First-principles data

Q: What does r²SCAN+rVV10 give for Br4ClPu2 (space group R-3m, no. 166)?
A: The nearest neighbours (Pu–Cl) is 2.74 Å and the nearest neighbours (Pu–Br) is 3.05 Å.

Q: What does r²SCAN give for C4RuSc3 (space group C2/m, no. 12)?
A: The field gradient Vzz (Ru) is 13.9 ×10²¹ V/m², the field gradient's asymmetry (Ru) is 0.11, the quadrupole coupling size (Ru) is 154 MHz and the highest NQR line (Ru) is 46.2 MHz.

Task: estimate the r²SCAN+rVV10 result for monoclinic Ta2Te3(20-1) on top of orthorhombic SrCO3(101) (remark: this method failed a lab check: work of separation).
Answer: work of separation 0.32 J/m²

Task: estimate the r²SCAN result for Al2NY6 (space group Fm-3m, no. 225).
Answer: interband ε2 (3 eV) 6.7 and interband ε2 (5 eV) 8.4